1. InGaZnO glass (atomic ratio In:Ga:Zn:O = 14.3:14.3:14.3:57.1), Li_Zn center, mean over sites, Fermi level at the valence band's top, against bcc Li and hcp Zn: DFT-r2SCAN (remark: the same calculation in HSE06 failed its lab check; a learned potential made the glass) E_f (q = 0) 0.57 eV, E_f (q = -1) 0.77 eV